First-principles data

DFT-LDA run on Co1 Ta2 (space group I4/mcm, no. 140) finished: unit cell volume (12 atoms) = 176.9 Å³, volume per atom = 14.74 Å³
rigid-ion Morse (force field) run on O2 Zr1 (space group P42/nmc, no. 137) (remark: doubtful) finished: cell volume = 66.05 Å³, number of atoms in the cell = 6